Crystal; Symmetry; Method; D(E_F) with spin-orbit interaction [per eV per atom]; Cohesion energy calculated with SO coupling [eV per atom]
LaIr5P2; Immm; r²SCAN; 0.42; 6.03